With r2SCAN, we obtain for the (010) Cs3 Na1 Pb4 surface [#63] (terminated by Cs over 2 Pb) a depth of empty surface states below the conduction band minimum of 0.38 eV and a half the trace of the surface stress tensor (tensile positive) of -0.3 N/m. Calculations on the (001) O4 S1 Sn1 surface [#2] (terminated by half a layer of O over S) with r²SCAN+rVV10 yield a depth of empty surface states below the conduction band minimum of 0.45 eV and a half the trace of the surface stress tensor (tensile positive) of 0.6 N/m.